DFT results

rhombohedral MgAl2S4 (magnesium aluminum sulfide) [R-3m, No. 166], at 600 K / r²SCAN+rVV10 / lattice thermal conductivity 8.1 W/(m K) / isotopically pure lattice thermal conductivity 8.1 W/(m K) / lattice thermal conductivity in 100 nm grains 5.9 W/(m K) / lattice thermal diffusivity 4.2 mm²/s / isochoric heat capacity 1.93 MJ/(m³ K) / heat capacity weighted anharmonic linewidth percent of frequency 2.4
orthorhombic Ba3SeS2 [Immm, No. 71], at 300 K / r²SCAN+rVV10 / lattice thermal conductivity 5.3 W/(m K) / isotopically pure lattice thermal conductivity 5.3 W/(m K) / lattice thermal conductivity in 100 nm grains 3.0 W/(m K) / lattice thermal diffusivity 4.4 mm²/s / isochoric heat capacity 1.19 MJ/(m³ K) / heat capacity weighted anharmonic linewidth percent of frequency 2.0
orthorhombic MgSe2O5 [Pbcn, No. 60], at 600 K / DFT-r2SCAN / lattice thermal conductivity 1.7 W/(m K) / isotopically pure lattice thermal conductivity 1.7 W/(m K) / lattice thermal conductivity in 100 nm grains 1.5 W/(m K) / lattice thermal diffusivity 0.60 mm²/s / isochoric heat capacity 2.84 MJ/(m³ K) / heat capacity weighted anharmonic linewidth percent of frequency 5.1
PrAsO4 [I41/a], at 600 K / DFT-r2SCAN / lattice thermal conductivity (a) 4.5 W/(m K) / lattice thermal conductivity (b) 4.5 W/(m K) / lattice thermal conductivity (c) 3.4 W/(m K)